Simulation summary

r²SCAN predicts that perovskite NdRhO$_3$ in Pnma has a unit cell volume of 243.6 Å³ and a number of atoms in the cell of 20.